When ordered Cs0.25Rb0.75F (space group Pm-3m) is calculated with DFT (PBE), the volume of the unit cell is 200.6 Å³ and the number of atoms in the cell is 8.

When MgGaPO (space group Pca21) is calculated with DFT (PBEsol), the conventional cell volume is 254.3 Å³ and the number of atoms in the cell is 16.

We ran DFT (PBEsol) on chalcopyrite ZnGeAs2 (space group I-42d) and found that its volume of the conventional unit cell (Z = 4) is 358.9 Å³.

We ran DFT (r2SCAN) on Mg6HgCd2 (space group P-62m) and found that its volume of the unit cell is 192.2 Å³ and its number of atoms in the cell is 9.

We ran DFT (r2SCAN) on AuSnSb (space group P213) and found that its unit-cell volume is 299.0 Å³ and its number of atoms in the cell is 12.

We ran DFT (r2SCAN) on TaW2B2C (space group Cmmm) and found that its unit cell volume is 128.6 Å³ and its number of formula units Z is 2.

We ran PBE+D3(BJ) on Bi4Sb4Se6TeS5 (space group Pm) and found that its unit cell volume (20 atoms) is 531.9 Å³.

We ran r2SCAN+rVV10 on La2AlSe5 (space group C2/m) and found that its unit cell volume (Z = 8) is 1734 Å³.

When cubic perovskite CaZrO3 is calculated with MACE-MPA-0 (machine-learned potential), the unit cell volume (5 atoms) is 72.03 Å³.

When gamma-Sr3WO6 is calculated with DFT (r2SCAN), the volume of the unit cell is 1720 Å³ and the number of formula units Z is 12.

We ran DFT (PBEsol) on BaSrHf3S8 (space group Cm) and found that its unit cell volume (26 atoms) is 664.9 Å³.

When Ga7P4Sb3 (space group R3) is calculated with DFT (PBE), the cell volume V (hexagonal axes) is 1022 Å³ and the number of atoms in the cell is 42.

We ran DFT (r2SCAN) on BaZn2Sb2 (space group P-3m1) and found that its unit cell volume is 145.4 Å³ and its number of formula units Z is 1.

When TaMoGeSi3 (space group Amm2) is calculated with BLYP, the conventional cell volume is 185.0 Å³ and the number of formula units Z is 2.

We ran DFT (PBEsol) on SbSeO (space group I4/mmm) and found that its cell volume V is 226.1 Å³, its number of atoms in the cell is 12 and its volume per atom is 18.84 Å³.

When Gd2SnO5 (space group Cm) is calculated with r2SCAN+rVV10, the unit cell volume is 886.4 Å³, the number of formula units Z is 8 and the volume per atom is 13.85 Å³.